Ti₂CSe (R3m, #160); r²SCAN; E_f: -1.17 eV/atom